Computed values

formula; space group; system; theory; remark; result
NaAgPuCl5; C2/c, no. 15; -; r2SCAN+U; -; heat of formation -1.85 eV per atom
Cs2CdF5; P4/mmm, no. 123; -; r²SCAN; -; "Cd 4d projected DOS at the Fermi level (states/eV per Cd atom) 0.54; F 2p projected DOS at the Fermi level (states/eV per F atom) 0.42"
ZnSiN2; R-3m; -; GGA-PBEsol; -; "C13 102.3 GPa; C33 500.5 GPa; C44 64.29 GPa; Poisson's ratio (Hill) 0.285; longitudinal wave velocity of the polycrystalline aggregate 8.426 km/s; speed of sound (shear waves, polycrystal) 4.617 km/s"
Ba2BN2F; Pnma, no. 62; -; r²SCAN; -; "electron Fröhlich parameter αe 3.48; e⁻ polaron binding energy 155 meV; polaron effective mass m*p (electron) 2.1 m₀; Fröhlich α (holes) 4.77; hole polaron stabilization energy 219 meV; effective longitudinal optical phonon frequency 42 meV"
ordered Cs0.75Na0.25Se; Immm, no. 71; -; MS2; doubtful: it includes the strain energy of another functional's geometry; heat of formation -1.01 eV per atom
K2LiLuAs2; Ibam, no. 72; -; r2SCAN+rVV10; -; "shortest Lu–As bond length 2.74 Å; shortest Li–As bond length 2.80 Å; shortest K–As bond length 3.36 Å"
Sr2CaI6; P-62m, no. 189; -; r²SCAN; -; V/N 37.1 Å³ per atom
AgMnSnS4; Imma; at 300 K; r²SCAN; -; "phonon thermal conductivity in the a direction inside one 100 nm grain 1.5 W/(m·K); lattice thermal conductivity along the b axis within a single 100 nm grain 1.8 W/(m·K); intragranular κ_lat along the c axis (grain size 100 nm) 1.2 W/(m·K)"
GaCrSe3; Pnma; -; r²SCAN; -; incompressibility 36 GPa
NdPmO2S; P3m1, no. 156; -; r²SCAN; 4f levels left out; theoretical minimum direct band gap 3.85 eV
ordered Zr2In0.5Ga0.5C; P-6m2, no. 187; -; r²SCAN; -; "plasma frequency ωp 3.79 eV; rms band velocity at the Fermi level 5.93 ×10⁵ m/s; ρ·λ 21.0 ×10⁻¹⁶ Ω m²; plasma frequency along the direction where it is lowest 1.44 eV; ωp,max 4.52 eV; ρλ along the most favorable axis 15.1 ×10⁻¹⁶ Ω m²"
MgNi2Fe3Sb(PO4)6; P1, no. 1; -; r2SCAN+U; -; "opposite-spin valence band edge below the VBM 0.02 eV; opposite-spin CBM relative to the overall CBM 0.04 eV"
KGdPdO3; C2/m, no. 12; neutral V_{Gd} center, supercell of 36 atoms; r²SCAN; doubtful; "net spin magnetization integrated over the cell 35.29 Bohr magnetons; largest on-site spin moment 6.747 Bohr magnetons"
Au(001)–rock salt-structured BaO(001) interface; -; -; r2SCAN+rVV10; -; interface distance d_int 2.67 Å
Ca4Pd2Pt; R-3m; -; r²SCAN; -; N(EF) with SOC 0.50 per eV per atom
CaZn8; I4/mmm, no. 139; -; r²SCAN; -; "3d orbital population per Zn atom (occupied states) 10; centroid of the occupied Zn 3d PDOS (EF = 0) -7.60 eV"
Hg0.375Cd0.125Mg0.5S/GaP0.75Sb0.25 on MgS0.875Se0.125(110); -; -; HSE06 with spin–orbit coupling; -; "Ev(Hg0.375Cd0.125Mg0.5S) - Ev(GaP0.75Sb0.25) -1.471 eV; theoretical energy gap of Hg0.375Cd0.125Mg0.5S 2.211 eV; theoretical energy gap of GaP0.75Sb0.25 1.440 eV"
YPd3B; P4mm, no. 99; -; r²SCAN; -; avg. Im ε_inter for λ from 800 to 2500 nm 32
C30H28N2NiS4; P-1, no. 2; -; r2SCAN+rVV10; -; "shear modulus G 3.5 GPa; Young modulus 9.5 GPa; Poisson's ratio σ 0.37; mass density 1.53 g/cm3; modulus of hydrostatic compression 11.3 GPa; elastic anisotropy index Aᵁ 3.7"
fluorite uranium dioxide; -; -; MS2; in its own antiferromagnetic order; net magnetic moment μ 0.00 μ_B/atom
BaCe2ZnS5; I4/mcm, no. 140; -; r²SCAN; -; magnetic polarization J 0.11 T
Ti2AlC MAX phase; -; -; revPBE+D3; -; heat of formation -0.71 eV per atom
KCuI2Br6; P-1; -; r2SCAN+rVV10; -; "electron DOS mass mde 3.1 m₀; effective density of states in the conduction band at 300 K 1.4e+20 cm⁻³; energy difference between the first and second conduction bands 2.15 eV; hole eff. mass 2.6 m₀; DOS effective mass m*_DOS (holes) 5.3 m₀; valence band effective density of states Nv at 300 K 3.1e+20 cm⁻³"
ordered CaSe0.25S0.75; P2/c, no. 13; -; r²SCAN; -; "rms displacement of S along the a axis at 298 K 0.088 Å; √⟨u_b²⟩ of S at 298 K 0.088 Å; rms thermal displacement of S atoms parallel to c at 298 K 0.088 Å"